Simulation summary

Q: What does PET-OMAD-S (machine-learned potential) give for trigonal InScN2 (P-3m1)?
A: The unit-cell volume is 142.2 Å³ and the number of atoms in the cell is 12.

Q: What does hybrid DFT (HSE06) give for tetragonal LuLiS2 (I41/amd)?
A: The cell volume (16 atoms) is 314.5 Å³.

Task: estimate the DFT (PBEsol) result for orthorhombic Al2CuAg3 (Amm2).
Answer: conventional cell volume (Z = 2) 182.9 Å³

Task: estimate the r2SCAN+U result for orthorhombic FeMgO3 (Pnma).
Answer: cell volume (20 atoms) 189.6 Å³

Task: estimate the GFN1-xTB (tight binding) result for cubic Pt7Ir (Fm-3m).
Answer: unit cell volume (32 atoms) 548.4 Å³

Task: estimate the DFT (r2SCAN) result for InV3O9 (C2/c).
Answer: unit-cell volume (52 atoms) 870.0 Å³

Task: estimate the r2SCAN+rVV10 result for GeSi2As3 (C2/m).
Answer: conventional cell volume 556.1 Å³, number of atoms in the cell 24 and volume per atom 23.17 Å³

Q: What does rev-vdW-DF2 give for monoclinic OH2Cl2 (Cm)?
A: The unit-cell volume is 157.8 Å³, the number of formula units Z is 2 and the volume per atom is 15.78 Å³.

Task: estimate the DFT (r2SCAN) result for perovskite LuNdO3.
Answer: volume of the conventional unit cell (20 atoms) 286.2 Å³

Task: estimate the DFT (r2SCAN) result for cubic LaB12 (Fm-3m).
Answer: volume of the unit cell (52 atoms) 444.1 Å³ and volume per atom 8.540 Å³

Task: estimate the optB88-vdW result for wurtzite HgSe (P63mc).
Answer: volume of the unit cell (Z = 2) 118.3 Å³

Q: What does HISS give for TiPt2Al (P4/mmm)?
A: The volume of the unit cell (4 atoms) is 58.08 Å³.

Q: What does DFT (PBEsol) give for orthorhombic VW2B4 (Immm)?
A: The volume of the conventional unit cell is 128.7 Å³ and the number of atoms in the cell is 14.

Q: What does DFT (r2SCAN) give for monoclinic RhCo2S4 (C2/m)?
A: The unit cell volume (14 atoms) is 205.9 Å³.

Q: What does DFT (r2SCAN) give for tetragonal Ru2NbSm (P4/mmm)?
A: The cell volume V is 72.48 Å³, the number of atoms in the cell is 4 and the volume per atom is 18.12 Å³.

Task: estimate the DFT (r2SCAN) result for tetragonal Pt3BaSi (P4/nmm).
Answer: unit cell volume (10 atoms) 198.0 Å³ and volume per atom 19.80 Å³